Simulation summary

crystal, space group, theory, enthalpy of formation [eV per atom]
Zr2PtAl3, P3m1, r2SCAN, -0.29
Hf4Sb3AsBi4, #107, r2SCAN, -0.19